DFT results

With GGA-PBEsol, we obtain for AlGa2InP4 [I-42m] a unit-cell volume (16 atoms) of 342.5 Å³.
Calculations on Fe2Co5 [C2/m] with EAM (force field) yield a conventional cell volume of 157.2 Å³, a number of formula units Z of 2 and a volume per atom of 11.23 Å³.
Calculations on Na4Mg2SeS3 [P1] with r²SCAN yield a cell volume of 506.8 Å³ and a number of formula units Z of 2.
With PBEsol+D3(BJ), we obtain for AgSnSb [F-43m] a unit cell volume (12 atoms) of 293.1 Å³ and a volume per atom of 24.43 Å³.
Calculations on Nb2BP [P63/mmc] with HSE yield a unit cell volume (Z = 2) of 111.3 Å³.
With SevenNet-l3i5 (machine-learned potential), we obtain for GeMgO6SnZn [R3] a cell volume V (hexagonal axes) of 332.2 Å³ and a number of atoms in the cell of 30.
Calculations on Ga3InSb4 [I-42m] with r²SCAN yield a unit cell volume (16 atoms) of 485.4 Å³.
Calculations on fcc Cu with GGA-PBE yield a conventional cell volume (4 atoms) of 47.34 Å³.